Computed values

r2SCAN predicts that Sc6PtAu5 (space group Immm) has a lightness (L*) of 66, an a* coordinate in CIELAB color space of 17, a yellowness (b*) of 16 and a CIE 1976 a,b chroma of 24.
r2SCAN predicts that Zr2PdGa3 (space group P63/mmc) has a lightness (L*) of 76, an a* coordinate in CIELAB color space of -3, a yellowness (b*) of 3 and a CIE 1976 a,b chroma of 4.
r2SCAN predicts that Sc5SiSe4 (space group I4/m) has a lightness (L*) of 62, an a* coordinate in CIELAB color space of -5, a yellowness (b*) of -1 and a CIE 1976 a,b chroma of 5.
r2SCAN predicts that Au8In2Al (space group C2/m) has a lightness (L*) of 89, an a* coordinate in CIELAB color space of 1, a yellowness (b*) of 7 and a CIE 1976 a,b chroma of 7.
r2SCAN gives Mg2NiAg (space group P4/mmm) a lightness (L*) of 84, an a* coordinate in CIELAB color space of -3, a yellowness (b*) of -8 and a CIE 1976 a,b chroma of 8.
r2SCAN gives Ba2Pd2In (space group C2/c) a lightness (L*) of 76, a yellowness (b*) of 6 and a CIE 1976 a,b chroma of 8.
r2SCAN predicts that Y5Ni2Si (space group I4/mcm) has a lightness (L*) of 78, an a* coordinate in CIELAB color space of 1, a yellowness (b*) of 6 and a CIE 1976 a,b chroma of 6.
r2SCAN predicts that Ca2Al (space group Pnma) has a lightness (L*) of 82, an a* coordinate in CIELAB color space of -4, a yellowness (b*) of 1 and a CIE 1976 a,b chroma of 4.
r2SCAN gives Zr2TcTl (space group P4/mmm) a lightness (L*) of 80, an a* coordinate in CIELAB color space of 0.00, a yellowness (b*) of 0.00 and a CIE 1976 a,b chroma of 1.
r2SCAN predicts that Sc2Rh3Al (space group P4/mmm) has a lightness (L*) of 74, an a* coordinate in CIELAB color space of 0.00, a yellowness (b*) of 14 and a CIE 1976 a,b chroma of 14.
r2SCAN gives Zr2Cu2Ga (space group Immm) a lightness (L*) of 79, an a* coordinate in CIELAB color space of -1, a yellowness (b*) of 11 and a CIE 1976 a,b chroma of 11.
r2SCAN gives WRh2Cu (space group Pmmn) a lightness (L*) of 81, an a* coordinate in CIELAB color space of 2, a yellowness (b*) of -1 and a CIE 1976 a,b chroma of 2.
r2SCAN gives Ta2W (space group P-3m1) a lightness (L*) of 76, an a* coordinate in CIELAB color space of 1, a yellowness (b*) of 1 and a CIE 1976 a,b chroma of 2.
r2SCAN predicts that NbV2Pt (space group P42/mmc) has a lightness (L*) of 84, an a* coordinate in CIELAB color space of -1, a yellowness (b*) of 2 and a CIE 1976 a,b chroma of 2.
r2SCAN gives YSc2Ru (space group Immm) a lightness (L*) of 75, an a* coordinate in CIELAB color space of -4, a yellowness (b*) of -1 and a CIE 1976 a,b chroma of 4.
r2SCAN gives MgNbAu2 (space group P4/mmm) a lightness (L*) of 79, an a* coordinate in CIELAB color space of 2, a yellowness (b*) of 5 and a CIE 1976 a,b chroma of 6.
r2SCAN predicts that Ag5Al3 (space group Pmm2) has a lightness (L*) of 90, an a* coordinate in CIELAB color space of 1, a yellowness (b*) of 4 and a CIE 1976 a,b chroma of 4.
r2SCAN predicts that TaPd2Zn (space group P4/mmm) has a lightness (L*) of 80, an a* coordinate in CIELAB color space of 0.00, a yellowness (b*) of 7 and a CIE 1976 a,b chroma of 7.
r2SCAN gives Ti2MoIn (space group P4/mmm) a lightness (L*) of 79, an a* coordinate in CIELAB color space of 0.00, a yellowness (b*) of 1 and a CIE 1976 a,b chroma of 1.
r2SCAN predicts that NiRuZnGe (space group F-43m) has a lightness (L*) of 76, an a* coordinate in CIELAB color space of 4, a yellowness (b*) of 6 and a CIE 1976 a,b chroma of 7.
r2SCAN gives HfNi2Cu (space group I4/mmm) a lightness (L*) of 79, an a* coordinate in CIELAB color space of 0.00, a yellowness (b*) of 1 and a CIE 1976 a,b chroma of 1.
r2SCAN predicts that CaYSi4 (space group I-4m2) has a lightness (L*) of 78, an a* coordinate in CIELAB color space of 1, a yellowness (b*) of 5 and a CIE 1976 a,b chroma of 5.
r2SCAN predicts that Sr2Ir3ZnGa4 (space group P-4m2) has a lightness (L*) of 80, an a* coordinate in CIELAB color space of 2, a yellowness (b*) of 0.00 and a CIE 1976 a,b chroma of 2.
r2SCAN gives NbAg2Au8 (space group C2/m) a lightness (L*) of 85, an a* coordinate in CIELAB color space of -3, a yellowness (b*) of 1 and a CIE 1976 a,b chroma of 3.